First-principles data

| Formula | Space group | Functional | Result |
|---|---|---|---|
| Ce2PS | I41/amd | r2SCAN | imaginary part of the interband dielectric function at 0.5 eV 20; imaginary part of the interband dielectric function at 0.75 eV 17; imaginary part of the interband dielectric function at 1 eV 9.3; imaginary part of the interband dielectric function at 1.25 eV 6.9; imaginary part of the interband dielectric function at 1.5 eV 3.9; imaginary part of the interband dielectric function at 2 eV 4.6 |
| tetragonal BaCu2Sn2 intermetallic | P4/nmm | r2SCAN | imaginary part of the interband dielectric function at 3 eV 12; imaginary part of the interband dielectric function at 5 eV 5.8 |
| Y2Ni3IrP4 | P-4m2 | r2SCAN | imaginary part of the interband dielectric function at 0.5 eV 44; imaginary part of the interband dielectric function at 0.75 eV 42; imaginary part of the interband dielectric function at 1 eV 35; imaginary part of the interband dielectric function at 1.25 eV 26; imaginary part of the interband dielectric function at 1.5 eV 18; imaginary part of the interband dielectric function at 2 eV 18 |
| rhombohedral yttrium ruthenium silicide (YRu3Si7) | R-3c | r2SCAN | imaginary part of the interband dielectric function at 0.5 eV 75; imaginary part of the interband dielectric function at 0.75 eV 38; imaginary part of the interband dielectric function at 1 eV 26; imaginary part of the interband dielectric function at 1.25 eV 16; imaginary part of the interband dielectric function at 1.5 eV 12; imaginary part of the interband dielectric function at 2 eV 13 |
| monoclinic Y2IrCu2 intermetallic | C2/c | r2SCAN | imaginary part of the interband dielectric function at 3 eV 14; imaginary part of the interband dielectric function at 5 eV 7.4 |
| tetragonal Ti3TaRu4 intermetallic | I4/mmm | r2SCAN | imaginary part of the interband dielectric function at 0.5 eV 39; imaginary part of the interband dielectric function at 0.75 eV 33; imaginary part of the interband dielectric function at 1 eV 22; imaginary part of the interband dielectric function at 1.25 eV 18; imaginary part of the interband dielectric function at 1.5 eV 19; imaginary part of the interband dielectric function at 2 eV 31 |
| ScCu2Ga2 | P4/nmm | r2SCAN | imaginary part of the interband dielectric function at 0.5 eV 46; imaginary part of the interband dielectric function at 0.75 eV 43; imaginary part of the interband dielectric function at 1 eV 29; imaginary part of the interband dielectric function at 1.25 eV 21; imaginary part of the interband dielectric function at 1.5 eV 14; imaginary part of the interband dielectric function at 2 eV 11 |
| Y3RhPd2 | P4/mmm | r2SCAN | imaginary part of the interband dielectric function at 3 eV 6.7; imaginary part of the interband dielectric function at 5 eV 9.6 |
| tetragonal BaLaAg2 intermetallic | P4/mmm | r2SCAN | imaginary part of the interband dielectric function at 3 eV 6.9; imaginary part of the interband dielectric function at 5 eV 4.9 |
| A15 V3Si | Pm-3n | r2SCAN | imaginary part of the interband dielectric function at 3 eV 22; imaginary part of the interband dielectric function at 5 eV 8.1 |
| Cu3Te2S2 | C2/m | r2SCAN | imaginary part of the interband dielectric function at 3 eV 5.0; imaginary part of the interband dielectric function at 5 eV 9.9 |
| orthorhombic Sc6PtAl5 intermetallic | Cmmm | r2SCAN | imaginary part of the interband dielectric function at 0.5 eV 56; imaginary part of the interband dielectric function at 0.75 eV 41; imaginary part of the interband dielectric function at 1 eV 37; imaginary part of the interband dielectric function at 1.25 eV 33; imaginary part of the interband dielectric function at 1.5 eV 28; imaginary part of the interband dielectric function at 2 eV 22 |